MACE-MPA-0 (machine-learned potential) run on Ca2BiPO6 [Cmc21, orthorhombic] finished: unit-cell volume (Z = 4) = 588.3 Å³
DFT-PBE run on CsLi3Pt6 [P-31m, trigonal] finished: unit cell volume = 201.7 Å³, number of formula units Z = 1, volume per atom = 20.17 Å³
MS0 run on PoSe3 [Im-3m, cubic] finished: volume of the conventional unit cell = 203.4 Å³, number of formula units Z = 2
DFT-HSE06 run on MnGaSi [I4/mmm, tetragonal] finished: cell volume (Z = 4) = 157.5 Å³
MACE-MPA-0 (machine-learned potential) run on CrNiAs [P-62m] finished: cell volume = 121.1 Å³, number of formula units Z = 3, volume per atom = 13.46 Å³
DFT-r2SCAN run on Sr5PtC2S2 [C2/m, monoclinic] finished: unit cell volume (Z = 16) = 4512 Å³, volume per atom = 28.20 Å³
DFT-r2SCAN run on Na3YF8 [Immm] finished: unit cell volume = 311.0 Å³, number of formula units Z = 2, volume per atom = 12.96 Å³
DFT-HSE06 run on AlCl3 [C2/m] finished: cell volume (Z = 4) = 416.2 Å³